ScAlWO6 (P-31c) (at 300 K) was studied in r²SCAN, where its median MFP of heat-carrying phonons equals 40 nm, its thermal-conductivity-weighted median phonon group velocity equals 3.2 km s⁻¹ and its median relaxation time τ of the heat carriers equals 8.0 ps.
Within r2SCAN+U, CrNaO2 (P63/mmc, #194) is found to have a shear elastic modulus of 83 GPa and a Young's modulus (Y) of 206 GPa.
Within r2SCAN+rVV10, amorphous SiMgPOx (Si:Mg:P = 84:10:6) (remark: a learned potential made the glass; this method failed its lab check; its conductivities tend to be low) is found to have a κAF(100 K) of 0.430 W/m·K, a κAF(150 K) of 0.602 W/m·K, a κAF(200 K) of 0.722 W/m·K, a κAF(250 K) of 0.809 W/m·K, a κAF(400 K) of 0.965 W/m·K and a κAF(500 K) of 1.02 W/m·K.
Within r²SCAN, AlMn5Ta2B2 (P4/mbm, #127) is found to have a shear elastic modulus of 127 GPa, a Young's modulus (Y) of 311 GPa, a Poisson's ratio (μ) of 0.23, a density of 9.78 g/cm³, a bulk modulus of 183 GPa and a universal anisotropy of 0.54.